First-principles data

Crystal  Space group  Case  Theory  Remark  Result
Cu$_{2}$I$_{2}$P$_{8}$Se$_{3}$  Pbcm, orthorhombic  -  r2SCAN with spin–orbit coupling  -  VB spin splitting 0.00 meV; k-linear spin-splitting coefficient of the valence band 0.00 eV Å; spin-splitting energy ΔE (CB) 0.00 meV; spin-splitting coefficient α for conduction electrons 0.00 eV Å
F$_{8}$Pd$_{2}$Ru  C2/m, monoclinic  -  HSE06  -  computed VBM–CBM gap 2.48 eV
SbScSe$_{3}$  R3m, rhombohedral  CB electrons  r2SCAN with spin–orbit coupling  The undoped crystal's own electrons and holes change the coefficient by 10 μV/K or more up to 10¹⁸ per cm³ at 900 K, and the second set's often at heavier doping and lower temperature too. Those values hang on the gap, and on giving electrons and holes the same relaxation time. r2SCAN usually makes a gap too narrow. HSE06 gives these bands a gap of 0.98 eV  thermopower at 900 K for a doping level of 1e+18 cm⁻³ -340 μV/K; thermopower at 900 K for a doping level of 1e+19 cm⁻³ -450 μV/K; thermopower at 900 K for a doping level of 1e+20 cm⁻³ -272 μV/K; thermopower at 900 K for a doping level of 1e+21 cm⁻³ -141 μV/K
HgZn4Se4S  Imm2  -  r2SCAN  -  mass density 5.78 g/cm^3; energy relative to the most stable decomposition products 23 meV per atom; energy of cohesion 2.68 eV atom⁻¹